{"compound": "MgAuO2", "space_group": "Cmmm", "method": "r2SCAN", "Au 5d electron count per atom (filled states)": 9.2, "Au 5d-band center vs. EF (occupied states) [eV]": -4.70, "O 2p electron count per atom (filled states)": 5.2, "O 2p-band center vs. EF (occupied states) [eV]": -4.71}
{"compound": "CaxPb1−xTiO3 (x = 0.5)/LaAlxSc1−xO3 (x = 0.25) heterostructure, coherently strained to (001)-oriented Ca0.5Pb0.5TiO3", "method": "a dielectric-dependent hybrid with spin–orbit coupling", "remark": "this method failed a lab check: barrier for electrons", "band offset CBM(LaAl0.25Sc0.75O3) − CBM(Ca0.5Pb0.5TiO3) [eV]": 2.603}